CaZn2O3 in Imm2 was studied in r²SCAN, where its total spin moment equals 0.00 μB per formula unit.

Within PBE, NaLiCl2 in Fd-3m is found to have a net magnetic moment of 0.00 μB/formula unit.

Within PBE+U, Gd2NiB10 in Pbam is found to have a magnetic moment per formula unit of 0.00 μB.

Within r²SCAN, TaWMo2 in Fm-3m is found to have a total magnetic moment of 0.00 μB/formula unit.

Within r2SCAN+D4, AgI in P6_3/mmc is found to have a magnetic moment of 0.00 μB/formula unit.

Pb3SnTe4 in Cmmm was studied in r2SCANh, where its total spin moment equals 0.00 μB per formula unit.

Cd3BeO4 in I-42m was studied in r²SCAN, where its magnetic moment per formula unit equals 0.00 μB.

Within r2SCAN+U, MgWF6 in R-3 is found to have a magnetic moment of 2.0 μB/formula unit.

ZrCo2 in Fd-3m was studied in PBEsol, where its total magnetic moment equals 0.00 μB/formula unit.

Li3Rh4B4 in P-1 was studied in r²SCAN, where its magnetic moment per formula unit equals 0.00 μB.

Li3HSe in P6_3/mmc was studied in r2SCAN+rVV10, where its total magnetic moment per formula unit equals 0.00 μB.

Within r2SCAN+rVV10, CsPb2CoO6 in P-31m is found to have a magnetic moment of 0.00 μB/formula unit.

GdNi in Cmcm was studied in rVV10 (remark: in its own antiferromagnetic order), where its net magnetic moment equals 0.00 μB/formula unit.

Ca3Pd6Bi5 in Immm was studied in r²SCAN, where its magnetic moment equals 0.00 μB/formula unit.

Within WC, PbCo2F6 in P-31m (remark: another spin order may be lower) is found to have a total magnetic moment of 6.00 μB per formula unit.

MgSiF6 in P2_1/c was studied in r²SCAN, where its magnetic moment equals 0.00 μB per formula unit.